At the DFT-r2SCAN level, YMnPd (C2/m, #12) shows a mean atomic volume of 20.7 Å^3/atom.
According to DFT-PBE, LiGdO2 (R-3m) has a mean atomic volume of 13.0 Å^3/atom.